Simulation summary

HfSSe in C2/m, freestanding sheet, layer number N = 1; r2SCAN+D3(BJ); cleavage energy 0.32 J/m²
CdI2-type HfSe₂, freestanding sheet, 2 layers thick; PET-OMAD-S+D3(BJ) (machine-learned potential); cleavage energy 0.75 J/m²
BiSb₃Te₆ in Pm, freestanding sheet, 2 layers thick; PET-OMat-S+D3(BJ) (machine-learned potential); cleavage energy 0.39 J/m²
GeSb2S2Te2 in R3m, sheet, 1 layer; LDA; cleavage energy 0.24 J/m²